DFT results

MACE-MPA-0 (machine-learned potential) predicts that Mn5In (#65) (uniaxial strain ε = -2% along [010]) has an E_strained − E_unstrained of 1.319 meV/atom and a uniaxial stress σ (positive in tension) of -1.531 GPa.
r2SCAN meta-GGA gives BaMg2Pd2Ga2 (#166) a P(EF) of 10 %.
r2SCAN meta-GGA gives TiTaMn4 (#186) a density of 8.87 g/cc, a signed distance to the hull of all other phases (positive above) of 26 meV/atom, an E_coh per atom of 4.34 eV per atom and a density of states at the Fermi energy of 0.72 per eV per atom.
r2SCAN meta-GGA predicts that MoNi14Pt (#38) has a maximum ρλ over the transport axes of 19.8 ×10⁻¹⁶ Ω m² and a spin polarization P of the electric current of 19 %.
HISS gives MoAs2 (molybdenum diarsenide) (#12) (+1.6% equibiaxial strain in (001), other strain components zero) an average DOS within approximately ±0.2 eV of the Fermi level of 0.169 states/eV per atom, an E_strained − E_unstrained of 10.26 meV/atom and a half-trace of the in-plane stress tensor (compression negative) of 6.057 GPa.
HSE06 hybrid DFT gives Cd2ZnS2Te (#156) (under uniaxial strain of +1.5% in the [1-100] direction, other dimensions fixed) a calculated Eg (direct) of 0.531 eV.
HSE06 + spin-orbit coupling predicts that holes in SrInAs (Pnma) has a peak τ-scaled power factor σS²/τ at 300 K of 4.2 ×10¹⁰ W/(m K² s), a peak τ-scaled power factor σS²/τ at 600 K of 9.5 ×10¹⁰ W/(m K² s) and a peak τ-scaled power factor σS²/τ at 900 K of 13 ×10¹⁰ W/(m K² s).
r2SCAN meta-GGA predicts that YNi4Al (#65) has a CIELAB lightness L* of 82, a CIELAB a* of -1, a CIE 1976 b* coordinate of 6 and a C* value in CIELAB color space of 6.
WC gives a (100)-oriented surface of Na2CrO4 (sodium chromate) (#121) (11.0 Å thick film) a surface electron affinity of 3.51 eV.
r2SCAN+rVV10 predicts that hexagonal YGa2(0001) on top of cubic RuAl(111) has an ideal work of separation (W_sep) of 5.06 J/m², a closest atomic contact across the interface of 2.50 Å and a contact potential across the interface of -0.35 eV.
HSE06 hybrid DFT gives a F dopant on an O site next to a Ta dopant on a Sn site (FO–TaSn) in tetragonal rutile tin dioxide (remark: shallow levels aren't counted) a stable charge state for all Fermi levels in the gap of 2 e.
r2SCAN meta-GGA predicts that BaRh3GeB (#63) has a dNN(Rh–B) of 2.02 Å, a dNN(Rh–Ge) of 2.47 Å and a dNN(Ba–Rh) of 3.00 Å.
r2SCAN meta-GGA predicts that CaIn5 (#71) has a bare conduction-electron plasma energy Ep of 6.48 eV, a smallest principal Drude plasma energy ħω_p of 6.25 eV, a lowest plasmon frequency of 11.33 eV, a plasmonic FOM (−Re ε/Im ε) at 633 nm of 1.7, a solar absorptance αs (opaque) of 17 % and a light transmittance τv of a 10 nm layer of 17 %.
r2SCAN meta-GGA predicts that YPd2Al (P63/mmc) (at 12 GPa) has an average DOS within approximately ±0.2 eV of the Fermi level of 0.513 states/eV per atom.
HSE06 hybrid DFT gives an Ag2In2SeS3(110) slab (#5) (terminated by Se over In, from the bulk band edges) an E_vac − E_VBM of 6.12 eV.
HSE06+BSE gives Mg3Nb2O8 (#12) (uniaxial strain ε = -2% along [100]) an EB of the lowest-lying direct exciton of 1.687 eV, an EX (lowest bright state) of 4.710 eV, a strong-absorption edge at α = 10 × 10⁴ cm⁻¹ of 5.244 eV, a reflectivity at 589 nm of 10.68 % and an index of refraction at 589 nm of 1.971.
DFT (PBEsol) predicts that AgP3O6 (#10) has an average electron effective mass of 1.67 m0.
B1WC gives MgTiN2 (#166) (fixed MgZrN2 cell) a calculated band gap of 1.63 eV.
r2SCAN meta-GGA predicts that RhIr2Zn3Ga3 (#189) has a free-carrier plasma frequency of 5.51 eV, a r.m.s. Fermi speed of 6.70 ×10⁵ m/s, a product of resistivity and mean free path of 11.3 ×10⁻¹⁶ Ω m², a lowest plasma frequency ωp of 3.94 eV, a ħω_p (max) of 6.15 eV and a resistivity–mean free path product along the best axis of 9.38 ×10⁻¹⁶ Ω m².
r2SCAN meta-GGA gives Zr2Ni3PtSi4 (#115) a 4d-projected electron count per Zr site in the occupied bands of 3.2, a DOS-weighted average of E − EF over occupied Zr 4d states of -2.81 eV, a 3d-projected electron count per Ni site in the occupied bands of 8.9, a DOS-weighted average of E − EF over occupied Ni 3d states of -2.97 eV, a 5d-projected electron count per Pt site in the occupied bands of 8.9 and a DOS-weighted average of E − EF over occupied Pt 5d states of -4.95 eV.
HSE06 hybrid DFT predicts that Ti2CrWMn2 (P4mm) (1 + 1 superlattice) has a cell volume per atom of 13.2 Å³ per atom.
DFT (PBEsol) gives the (001) surface of Hf5NbRu6 (Immm) (20.3 Å film) a surface formation energy of 2.30 J/m².
r2SCAN+rVV10 predicts that LiMnPaSe4 (#74) has a magnetic moment per atom of 0.00 μ_B/atom.
r2SCAN+rVV10 predicts that a vertical SnS2/In2Se3-oct heterostructure of monolayers has a binding energy Eb of 12.26 meV Å⁻², an interlayer spacing of 3.45 Å and an interface dipole energy of -0.031 eV.
r2SCAN meta-GGA predicts that Sc4NiIn3 (#123) has a shear modulus μ of 42.5 GPa, a tensile modulus of 108 GPa, a Poisson's ratio σ of 0.27, a density of 5.86 g/cc, a bulk modulus (K) of 79.6 GPa and a universal anisotropy index A^U of 0.52.
r2SCAN meta-GGA predicts that CdGa2GeAs4 (#121) has an E_form of -0.29 eV per atom.
r2SCAN+rVV10 predicts that InTe2 (#164) has a calculated band gap of 0.00 eV.
r2SCAN meta-GGA predicts that NbNiRhIr (#47) has a C11 of 419 GPa, a C12 of 198 GPa, a C13 of 222 GPa, a C22 of 404 GPa, a C23 of 185 GPa and a C33 of 420 GPa.
r2SCAN+rVV10 gives TlIn3Br8 (#12) a 6s-projected electron count per Tl site in the occupied bands of 2.0, a band center ε_6s − E_VBM of occupied Tl states of -3.64 eV, a 6p-projected electron count per Tl site in the occupied bands of 0.7, a 5s-projected electron count per In site in the occupied bands of 1.3, a band center ε_5s − E_VBM of occupied In states of -3.71 eV and a 5p-projected electron count per In site in the occupied bands of 1.2.
r2SCAN shifted to the HSE06 gap gives KLiCdS2 (#156) a calculated onset energy in excess of the band gap Eg of 0.05 eV, a direct optical absorption onset E_onset at 10 μm⁻¹ of 3.82 eV, a direct-transition absorption coefficient α(589 nm) of 0.00 per μm and an ideal solar conversion efficiency of a 0.5 micron thick PV cell without phonon-assisted absorption of 7.5 %.
r2SCAN+rVV10 predicts that MgHg2Te3 (Cc) has a specific isochoric heat capacity cv at T = 298 K of 0.179 J g⁻¹ K⁻¹.
r2SCAN meta-GGA gives Pb2CdS3 (#71) an E_form of -0.69 eV per atom.